arsenopyrite iron arsenide sulfide / DFT (PBEsol) / unit-cell volume (12 atoms): 166.7 Å³
Al4Te2SeS (Cm) / PBE+D3(BJ) / cell volume (16 atoms): 427.0 Å³
nickel(II) molybdate (P2/c) / r²SCAN+U+rVV10 / unit cell volume (Z = 2): 138.8 Å³
PbCd2Se3 (Imm2) / SevenNet-l3i5 (machine-learned potential) / volume of the unit cell: 400.8 Å³ / number of atoms in the cell: 12